DFT results

| Formula | Space group | Case | Functional | Energy relative to the unstrained cell [meV/atom] | Uniaxial stress, positive in tension [GPa] |
|---|---|---|---|---|---|
| zinc-blende ZnSe | F-43m | -1% strain applied along the [001] axis | PET-OMat-S (machine-learned potential) | 0.336 | -0.454 |